Calculations on GaVI4 [P2/m] with r2SCAN+U+rVV10 yield a D(EF) with spin-orbit interaction of 0.25 per eV per atom.
With r²SCAN, we obtain for Sm3MnAlS7 [P63] a formation energy of -2.0 eV/atom.
With MACE-MPA-0 (machine-learned potential), we obtain for MnPd3Ag4 [Immm] a volume per atom of 17 Å^3/atom.
Calculations on Sr2Pt7AlAs3 [I-4m2] with r²SCAN yield a R(450 nm) of 45 %, a R(550 nm) of 52 %, a R(633 nm) of 53 % and a R(650 nm) of 53 %.
Calculations on YAu8Al2 [C2/m] with r²SCAN yield an unscreened Drude plasma frequency ħω_p of 5.07 eV, a minimum unscreened plasma energy over polarizations of 3.87 eV, a plasmonic figure of merit −ε′/ε″ at 633 nm of 0.53, a percentage of solar radiation absorbed by an opaque slab of 32 %, a visible transmittance T_vis at a film thickness of 10 nm of 23 % and a bandwidth of hyperbolic dispersion of 0.00 eV.
With HSE06, we obtain for GeSe2 [I-42d] a volume per atom of 29 Å^3/atom.
With r2SCAN with HSE06 band edges, we obtain for F on O's site in Ba2Hf3O8 [C2/m] (site 8j at 0.09 0.22 0.89, in the growth that favours it most) an E_f(q = +1, EF = E_VBM) of -4.13 eV, an E_f(q = 0, EF = E_VBM) of 0.80 eV and an E_f(q = -1, EF = E_VBM) of 6.54 eV.
With r²SCAN, we obtain for Ca3Ru [Cmmm] (remark: the magnetic order is undecided) a maximum local magnetic moment of 0.07 μ_B, a magnetization of 0.01 T, an absolute spin polarisation at the Fermi level of 19 % and an energetic preference for ferromagnetism over the lowest-lying alternative ordering of 0.0 meV per magnetic atom.